According to SevenNet-l3i5+D3(BJ) (machine-learned potential), monoclinic RbAgO2 [C2/c] has a unit cell volume (16 atoms) of 353.0 Å³.